Computed values

With HSE, we obtain for tetragonal CsF5K2Pd in P4/mbm a unit cell volume (18 atoms) of 347.4 Å³. Calculations on monoclinic Au4YZn in C2/m with r²SCAN yield a unit cell volume of 469.7 Å³, a number of atoms in the cell of 24 and a volume per atom of 19.57 Å³.